formula  space group  method  remark  result
Pb4SeBr6  Imm2  r2SCAN and r2SCAN+rVV10  has imaginary modes  electronic permittivity 6.16; refractive index 2.48; birefringence 0.112; reflectance below the gap 0.181; electronic polarisability 50.8 Å³ per formula unit; highest polar longitudinal frequency 203 cm-1
AuInI4  I-4  PBEsol  -  hole mass (harmonic mean over directions) 0.660 m_e; shear modulus (Hill average) 5.24 GPa; Young's modulus (Hill average) 12.96 GPa; elastic constant C11 11.38 GPa; elastic constant C12 4.45 GPa
ZnO-Ga2O3-HfO2 glass (molar ratio 65.4:23.5:11.1)  -  r2SCAN+rVV10  a learned potential made the glass  Cahill-Pohl minimum thermal conductivity at 300 K 0.95 W/(m K); Cahill-Pohl minimum thermal conductivity at high temperature 1.1 W/(m K); longitudinal speed of sound 5.04 km/s; transverse speed of sound 2.54 km/s
TlScGeI6  P312  r2SCAN+rVV10  -  mean Bader basin volume (Tl) 32.8 Å³; mean Bader basin volume (Sc) 11.5 Å³; mean Bader basin volume (Ge) 19.0 Å³; mean Bader basin volume (I) 48.9 Å³